Simulation summary

Mn3Cr3Te8 [R-3m] by r2SCAN+rVV10 => N(E$_F$) with SOC 0.20 per eV per atom